Calculated properties

formula  space group  case  method  remark  result
CaMnSb3  Pbcm  -  r2SCAN  -  mean Bader charge (Ca) 1.41 e; mean Bader charge (Mn) 0.61 e; mean Bader charge (Sb) -0.67 e
C15H14CoN2O4  P-1  -  HSE06  -  computed least direct gap 3.06 eV
CrBO3  R-3c  -  r²SCAN+U  -  computed band gap 2.71 eV
Tl2FePd3S6  P-3m1  -  HSE06  -  computed band gap 0.92 eV
GaSiTe4  I-4  -  r²SCAN+rVV10  -  computed band gap with spin-orbit coupling 0.00 eV
Sr2NbN3  C2/c  sulfur dopant on a nitrogen site (S_N), 8f site at (0.17, 0.34, 0.37), most favorable growth conditions for the defect  r²SCAN with HSE06 band edges  -  formation energy with Fermi level at valence band top (charge 0) 2.22 eV; formation energy with Fermi level at valence band top (charge -1) 5.04 eV
RbGeB3O7  Pna21  -  r2SCAN  -  field gradient Vzz (Rb) -3.47 ×10²¹ V/m²; field gradient's asymmetry (Rb) 0.75; quadrupole coupling size (Rb) 11.2 MHz; highest NQR line (Rb) 6.09 MHz; field gradient Vzz (Ge) -5.42 ×10²¹ V/m²; field gradient's asymmetry (Ge) 0.87
NaClF2  C2/m  -  PBEsol  -  mean distance from the Na site to its 6 nearest neighbours 2.358 Å
Ti5NbC3  C2/m  -  r2SCAN  the magnetic order is undecided  magnetic moment 0.05 μB per atom
BaCaGa4O8  Imm2  holmium dopant on a calcium site (Ho_Ca)  HSE06  4f levels left out  transition level above valence band (+1/0) 4.89 eV; transition level below conduction band (+1/0) 0.04 eV
Sr2Pt4InGa3  P-4m2  -  r2SCAN  -  states at the Fermi level per eV per atom of its element (Sr 4d) 0.33; states at the Fermi level per eV per atom of its element (Pt 5d) 0.32; states at the Fermi level per eV per atom of its element (In 5s) 0.063; states at the Fermi level per eV per atom of its element (In 5p) 0.49; states at the Fermi level per eV per atom of its element (Ga 4s) 0.085; states at the Fermi level per eV per atom of its element (Ga 4p) 0.40
Ba2YCu  Cmcm  -  r2SCAN  -  root-mean-square Fermi velocity 2.35 10⁵ m/s; plasma frequency along a 2.03 eV; plasma frequency along b 0.61 eV; plasma frequency along c 2.03 eV
cubic GaAs  -  interstitial gallium (Ga_i)  DD-RSH-CAM  further charges may be stable  transition level above valence band (+2/+1) 0.24 eV; transition level below conduction band (+2/+1) 1.29 eV; transition level below conduction band (+1/0) 0.00 eV
cubic Laves phase ZrMo2  -  -  r2SCAN  -  superconducting temperature at other mu star (0.10) 0.00 K; superconducting temperature at other mu star (0.16) 0.00 K
WGeAs  C2/m  -  r2SCAN  -  colour CIELAB (L*) 74; colour CIELAB (a*) -2; colour CIELAB (b*) -1; colour CIELAB (C*) 2
Ca2GeSiN4  I-4  oxygen dopant on a nitrogen site (O_N)  r²SCAN with HSE06 band edges  -  zero phonon line (hole capture at charge -1) 2.86 eV; relaxation energy (hole capture at charge -1) 1.07 eV; mean phonon energy (hole capture at charge -1) 55 meV; lower bound on the Huang Rhys factor (hole capture at charge -1) 19.7; classical barrier to nonradiative capture (hole capture at charge -1) 0.75 eV; emission peak if radiative (hole capture at charge -1) 1.79 eV
K3La(AsO4)2  P21  -  r2SCAN  -  mean Bader charge (K) 0.87 e; mean Bader charge (La) 2.27 e; mean Bader charge (As) 2.77 e; mean Bader charge (O) -1.30 e
C15 ZrCo2  Fd-3m  +0.5% biaxial strain in the (001) plane  MACE-MPA-0 (machine-learned potential)  without LO-TO splitting  highest zone-center phonon 276 cm⁻¹
Sr2PtO3  Immm  -  r2SCAN  -  elastic constant (C44) 65.7 GPa; elastic constant (C55) 44.5 GPa; elastic constant (C66) 37.6 GPa
Sc4GeTe4  C2/m  -  r²SCAN+rVV10  -  elongation of the equilibrium shape 1.15; flatness of the equilibrium shape 1.43; share of the equilibrium shape on its main form of face 37 %; mean surface energy of the equilibrium shape 0.55 J/m²; formation energy of a 5 nm particle -1.209 eV per atom; sphericity of the equilibrium shape 0.83
Ti3Rh2Pd2  C2/m  -  r2SCAN  -  mean interband ε2 from 800 to 2500 nm 43
Sc3CuN  Cmcm  -  r2SCAN  -  bulk modulus 108 GPa
LiAg2F4  Fd-3m  -  PBEsol  -  density of states within about 0.4 eV of the Fermi level 1.396 states/eV per atom
VPt4Si5  P3m1  +1.6% biaxial strain in the (0001) plane  r2SCAN  -  lattice constant a 3.995 Å; lattice constant c 11.91 Å; density 9.803 g/cm³; mean distance to the nearest neighbour 2.455 Å; shortest distance from Pt to its first shell of neighbours 2.399 Å; longest distance from Pt to its first shell of neighbours 2.842 Å